[PBE+U] CuLuNiO₄ [#15]: unit-cell parameter a = 7.340 Å, unit cell dimension b = 9.563 Å, length of lattice vector c = 5.632 Å, conventional unit cell angle β = 130.5 °
[LDA] zinc-blende CdTe [#216], uniaxial ε_[111] = -4.5%, ε_⊥ = 0: frequency of the lowest Γ-point optical mode (negative values denote imaginary frequencies) = 165.3 cm⁻¹
[r2SCAN] F₆KMg₂Rb [#225]: CBM effective mass = 0.50 m_e
[phonons alone in PBEsol, with the spins held in order, at 300 K] quaternary Heusler CoMnNiSn [#216]: resistivity due to electron-phonon scattering at 300 K = 8.50 uOhm cm, mean free path of conduction electrons at 300 K limited by lattice vibrations alone = 15.1 nm
[SevenNet-l3i5+D3(BJ) (machine-learned potential)] S₂W, 2D sheet, bilayer, 180° twist, S on top of S: bilayer binding energy = 0.405 J/m²
[r2SCAN] Mn₅O₆ [#12]: highest magnetic moment on any atom = 3.94 μ_B, saturation magnetisation μ_0M_s = 0.51 T, magnitude of the spin polarization at the Fermi level = 11 %, energy advantage of parallel spin alignment over the best alternative arrangement = -65 meV per magnetic atom
[a learned potential, quasi-harmonic to first order, on a structure that the potential relaxed and DFT didn't] Al₂La₅Ru₃ [#199]: direction-averaged linear CTE at 300 K (MLIP) = 9.2 ppm/°C, mean α_L (ML potential, 300–1000 K) = 9.4 ppm/°C, Grüneisen γ (300 K, ML potential) = 1.26, thermal pressure coefficient at 300 K from a machine-learning potential = 2.05 MPa/K, MLIP-predicted coefficient of thermal expansion α_a at 300 K = 9.2 ppm/°C, coefficient of thermal expansion in the b direction at 300 K calculated with a machine learning interatomic potential = 9.2 ppm/°C
[r2SCAN+rVV10] Rb₂SnTe₅ [#140]: rigidity modulus = 12 GPa, Young's modulus E = 30 GPa